Simulation summary

[DFT (r2SCAN)] Ba₆Bi₃IBr₂ (C2/m, no. 12): density = 5.339 g/cm³, mean distance to the nearest neighbour = 3.496 Å, lattice constant a = 8.839 Å, lattice constant b = 15.30 Å, lattice constant c = 8.517 Å, β of the conventional cell = 110.3 °
[r2SCAN+rVV10] hexagonal Pt₂B(0001)/α-W(111) interface: work of separation = 4.41 J/m², shortest distance across = 2.53 Å, contact potential = 1.17 eV